r²SCAN+D4 gives ClIrTe (space group P63mc) a ρ of 8.19 g cm⁻³ and an energy relative to the most stable decomposition products of 53 meV per atom.